DFT results

Crystal & Symmetry & Theory & Resistivity times mean free path along worst axis [×10⁻¹⁶ Ω m²] \\
\hline
MgPd₂Al & #123 & r2SCAN & 9.27 \\